r²SCAN predicts that Th2CsTeSe2 [No. 164] has an E_form of -1.6 eV per atom.

N12 predicts that Ni2Pt3Co3 [No. 69] has an E_form of -0.1 eV per atom.

r2SCAN+rVV10 predicts that ThBi4O12 [No. 162] has an E_form of -1.3 eV per atom.

r2SCAN+U predicts that Ca4Cu2Fe2O9 [Pmc21] has an E_form of -2.2 eV per atom.

r2SCAN+U predicts that Ni9CuO10 [No. 2] has an E_form of -1.2 eV per atom.

r2SCAN+rVV10 predicts that Cr2CoCuTe6 [No. 25] has an E_form of -0.3 eV per atom.

r2SCAN+rVV10 predicts that Cu2RbIBr2 [No. 11] has an E_form of -0.8 eV per atom.

r²SCAN gives Al2ZnCr [No. 139] an E_form of -0.1 eV per atom.

LDA predicts that WMo2Pt [P42/mmc] (remark: doubtful: it includes the strain energy of another functional's geometry) has an E_form of -0.1 eV per atom.

BEEF-vdW, with its ensemble's spread gives FeB-type manganese monoboride an E_form of -0.5 eV per atom. Measurements on it find a formation enthalpy of -75.31 kJ/mol (298 K).

r2SCANh gives TiSn2O4 [P42/mbc] an E_form of -2.2 eV per atom.

r²SCAN predicts that LaAcPa2O8 [I-4m2] has an E_form of -3.9 eV per atom.